Simulation summary

ReW2O9 (P-3m1) / LDA / cell volume V 161.6 Å³ / number of formula units Z 1